Task: estimate the r²SCAN+rVV10 result for Sr3InAs3 (space group No. 62).
Answer: In–As nearest-neighbor distance 2.69 Å and Sr–As nearest-neighbor distance 3.08 Å

Task: estimate the r²SCAN result for La6Pt4Sn (space group No. 63).
Answer: La–Pt nearest-neighbor distance 2.86 Å and La–Sn nearest-neighbor distance 3.26 Å

Q: What does r²SCAN give for SrTaIr (space group No. 129)?
A: The Ta–Ir nearest-neighbor distance is 2.57 Å and the Sr–Ta nearest-neighbor distance is 3.49 Å.

Q: What does r²SCAN give for Nb12RuSn3 (space group No. 47)?
A: The shortest Nb–Nb bond length is 2.45 Å, the Nb–Ru nearest-neighbor distance is 2.85 Å and the Nb–Sn nearest-neighbor distance is 2.91 Å.

Q: What does r²SCAN give for Mg2Au2Sn (space group No. 127)?
A: The Mg–Au nearest-neighbor distance is 2.77 Å and the Au–Sn nearest-neighbor distance is 3.01 Å.

Q: What does r²SCAN give for TiCu2 (space group No. 191)?
A: The shortest Cu–Cu bond length is 2.44 Å and the shortest Ti–Ti bond length is 2.53 Å.

Task: estimate the r²SCAN+rVV10 result for Y5Sn2Bi2 (space group No. 64).
Answer: Y–Sn nearest-neighbor distance 3.08 Å and Y–Bi nearest-neighbor distance 3.16 Å

Q: What does r²SCAN give for ThB2O5 (space group No. 15)?
A: The B–O nearest-neighbor distance is 1.36 Å and the Th–O nearest-neighbor distance is 2.34 Å.

Q: What does r²SCAN+rVV10 give for C7H11N3O2S (space group No. 2)?
A: The H–N nearest-neighbor distance is 1.01 Å, the C–H nearest-neighbor distance is 1.09 Å, the C–O nearest-neighbor distance is 1.23 Å, the C–N nearest-neighbor distance is 1.32 Å, the shortest C–C bond length is 1.41 Å and the C–S nearest-neighbor distance is 1.74 Å.

Q: What does r²SCAN give for Zr7Zn (space group Fm-3m)?
A: The Zr–Zn nearest-neighbor distance is 3.15 Å and the shortest Zr–Zr bond length is 3.15 Å.

Task: estimate the r²SCAN+rVV10 result for CsYGeS3 (space group P21/m).
Answer: Ge–S nearest-neighbor distance 2.30 Å, Y–S nearest-neighbor distance 2.70 Å and Cs–S nearest-neighbor distance 3.49 Å

Q: What does r²SCAN give for HfZrAs2Se2 (space group No. 44)?
A: The shortest As–As bond length is 2.48 Å, the Hf–Se nearest-neighbor distance is 2.71 Å and the Zr–Se nearest-neighbor distance is 2.74 Å.

Task: estimate the r²SCAN result for SrP7 (space group No. 14).
Answer: shortest P–P bond length 2.18 Å and Sr–P nearest-neighbor distance 3.14 Å

Q: What does r²SCAN+U give for Cs6Cr2O7 (space group No. 14)?
A: The Cr–O nearest-neighbor distance is 1.76 Å and the Cs–O nearest-neighbor distance is 2.96 Å.

Task: estimate the r²SCAN+rVV10 result for Cs2NiRh2Se4 (space group Fmmm).
Answer: Ni–Se nearest-neighbor distance 2.33 Å, Rh–Se nearest-neighbor distance 2.44 Å and Cs–Se nearest-neighbor distance 3.63 Å

Task: estimate the r²SCAN result for CaAu2Sn2 (space group No. 12).
Answer: Au–Sn nearest-neighbor distance 2.72 Å and Ca–Au nearest-neighbor distance 3.28 Å

Q: What does r²SCAN give for NiPd3Ga4 (space group R3)?
A: The Ni–Ga nearest-neighbor distance is 2.42 Å and the Pd–Ga nearest-neighbor distance is 2.51 Å.

Task: estimate the r²SCAN result for CaPdCd2 (space group Pnma).
Answer: Pd–Cd nearest-neighbor distance 2.77 Å and Ca–Pd nearest-neighbor distance 2.94 Å

Q: What does r²SCAN+rVV10 give for NpBr2Cl3 (space group No. 44)?
A: The Np–Cl nearest-neighbor distance is 2.46 Å and the Np–Br nearest-neighbor distance is 2.62 Å.

Task: estimate the r²SCAN+U result for MnCr3O8 (space group No. 36).
Answer: Cr–O nearest-neighbor distance 1.81 Å and Mn–O nearest-neighbor distance 1.86 Å

Task: estimate the r²SCAN result for Co8Pt (space group No. 139).
Answer: shortest Co–Co bond length 2.44 Å and Co–Pt nearest-neighbor distance 2.57 Å

Task: estimate the r²SCAN result for AlAsO4 (space group P21).
Answer: As–O nearest-neighbor distance 1.66 Å and Al–O nearest-neighbor distance 1.72 Å

Task: estimate the r²SCAN+rVV10 result for C2H30MgO18S2 (space group No. 148).
Answer: H–O nearest-neighbor distance 0.97 Å, H–C nearest-neighbor distance 1.09 Å, O–S nearest-neighbor distance 1.47 Å and Mg–O nearest-neighbor distance 2.05 Å

Q: What does r²SCAN+rVV10 give for Rb3PmTb2Se6 (space group No. 12)?
A: The Tb–Se nearest-neighbor distance is 2.89 Å, the Pm–Se nearest-neighbor distance is 2.94 Å and the Rb–Se nearest-neighbor distance is 3.38 Å.

Task: estimate the r²SCAN result for Sc3TiAl8 (space group R3m).
Answer: shortest Al–Al bond length 2.62 Å, Sc–Al nearest-neighbor distance 3.05 Å and Ti–Al nearest-neighbor distance 3.08 Å

Task: estimate the r²SCAN result for Ba2LaRhO6 (space group C2/m).
Answer: Rh–O nearest-neighbor distance 1.95 Å, La–O nearest-neighbor distance 2.34 Å and Ba–O nearest-neighbor distance 2.79 Å

Q: What does r²SCAN give for RbAl(SeO4)2 (space group P-3)?
A: The Se–O nearest-neighbor distance is 1.62 Å, the Al–O nearest-neighbor distance is 1.89 Å and the Rb–O nearest-neighbor distance is 3.01 Å.

Task: estimate the r²SCAN result for Ca3Mg7Ag2 (space group No. 166).
Answer: Mg–Ag nearest-neighbor distance 2.82 Å, shortest Mg–Mg bond length 3.04 Å, Ca–Ag nearest-neighbor distance 3.52 Å and Ca–Mg nearest-neighbor distance 3.58 Å

Q: What does r²SCAN give for NaInW2O8 (space group No. 13)?
A: The W–O nearest-neighbor distance is 1.73 Å, the In–O nearest-neighbor distance is 2.09 Å and the Na–O nearest-neighbor distance is 2.33 Å.

Task: estimate the r²SCAN+rVV10 result for MgGa2Te4 (space group No. 97).
Answer: Ga–Te nearest-neighbor distance 2.63 Å and Mg–Te nearest-neighbor distance 3.32 Å

Q: What does r²SCAN give for NbWIr2 (space group No. 47)?
A: The shortest Ir–Ir bond length is 2.74 Å, the W–Ir nearest-neighbor distance is 2.76 Å and the Nb–Ir nearest-neighbor distance is 2.80 Å.

Q: What does r²SCAN give for HfIn2 (space group No. 63)?
A: The shortest In–In bond length is 2.97 Å and the Hf–In nearest-neighbor distance is 3.02 Å.